First-principles data

r2SCAN+rVV10 run on CsCu2I2Br in P21/m, monoclinic finished: energy above the convex hull = 34 meV/atom, cohesive energy per atom = 3.02 eV atom⁻¹, density = 5.12 g/cm³, formation energy E_f calculated with spin–orbit coupling (SOC) = -0.771 eV atom⁻¹
r²SCAN run on Zr4FeN2 in Cmcm finished: electric field gradient V_zz at Fe = -4.52 ×10²¹ V/m², η_Q(Fe) = 0.51, electric field gradient V_zz at N = 0.40 ×10²¹ V/m², η_Q(N) = 0.79, magnitude of the N quadrupole coupling constant = 0.198 MHz, frequency of the uppermost N NQR line = 0.188 MHz
r2SCAN+rVV10 run on Fm-3m NdTe(100) on Fm-3m SrO(100) (remark: this method failed a lab check: work of separation) finished: interfacial work of separation = 0.60 J/m²
r2SCAN + SOC run on ZrSiSe in P4/nmm, tetragonal, conduction electrons (remark: The undoped crystal's own electrons and holes change the coefficient by 10 μV/K or more up to 10²⁰ per cm³ at 300 K, up to 10²¹ at 600 K and up to 10²¹ at 900 K, and the second set's often at heavier doping and lower temperature too. Those values, of which some even have their sign reversed, hang on the overlap, and on giving electrons and holes the same relaxation time. r2SCAN can close a real gap. HSE06 gives these bands no gap) finished: largest ratio of power factor to scattering time at 600 K = 60 ×10¹⁰ W/(m K² s), largest ratio of power factor to scattering time at 900 K = 48 ×10¹⁰ W/(m K² s)